Simulation summary

r2SCAN+rVV10 predicts that K₃Ac₂NpS₆ (C2/m) has an electron mass (along b) of 0.59 m_e, an electron mass (at 7° from the normal to the bc plane) of 0.63 m_e and an electron mass (at 7° from c) of 0.73 m_e.
HSE06 + spin-orbit coupling gives the junction between CdₓMg₁₋ₓS (x = 0.9375) and InₓAl₁₋ₓAs (x = 0.5625), (110) orientation, at the in-plane lattice constant of Cd₀.₁₂₅Mg₀.₈₇₅Se (remark: this method failed a lab check: barrier for electrons) an electron barrier from the first layer into the second of 0.355 eV.
r²SCAN gives La₂Sc₂In₂O (I4/mmm) (remark: metallic, and in good metals electrons carry most of the heat) a bulk over shear modulus of 1.54, a longitudinal sound speed of 4.45 km/s, a transverse sound speed of 2.62 km/s, a mean sound speed of 2.91 km/s, a Debye temperature of 296 K and a minimum lattice thermal conductivity of 0.63 W/(m K).
r2SCAN shifted to the HSE06 gap predicts that Na₂PtH₈ (C2/m) has a refractive index at long wavelengths of 1.83, an electronic permittivity of 3.35, a refractive index at 589 nm of 1.87, a birefringence at long wavelengths of 0.066, a birefringence at 589 nm of 0.073 and a Abbe number of 27.
r²SCAN predicts that UCm₆O₁₂ (R3̄) has a sizes of spin moments (with spin-orbit coupling, Cm) of 6.14 μB.
r²SCAN gives an interstitial O atom (Oᵢ) in Pt₃Ge₄ (R3̄m) a volume that one added O atom takes up of 16.6 Å³ and a change of the cell's net moment with one O atom added of 0.00 μB.
r²SCAN predicts that PdPt₁₄Ge (Cmmm) has a reflectance (450 nm) of 66 %, a reflectance (550 nm) of 72 %, a reflectance (633 nm) of 76 % and a reflectance (650 nm) of 77 %.
r²SCAN predicts that Cu₂RhTeO₆ (P1̄) has an electron mass (at 21° from a) of 2.8 m_e, an electron mass (at 16° from [1−1−1]) of 4.3 m_e and an electron mass (along [01−1]) of 16 m_e.